Computed values

According to r2SCAN, cubic WFe22B6 (No. 216) has a plasma frequency of 2.77 eV, a √⟨v_F²⟩ of 2.29 ×10⁵ m/s, a ρ0 × λ of 19.8 ×10⁻¹⁶ Ω m² and a degree of transport spin polarisation of 78 %.
According to r2SCAN, tetragonal La9Ru4In5 (No. 139) has a plasma frequency of 2.22 eV, a √⟨v_F²⟩ of 2.71 ×10⁵ m/s, a ρ0 × λ of 29.2 ×10⁻¹⁶ Ω m², a minimum plasma frequency of 2.04 eV, a maximum plasma frequency of 2.55 eV and an electrical resistivity times electron mean free path (ρ·λ) for transport along the best axis of 26.1 ×10⁻¹⁶ Ω m².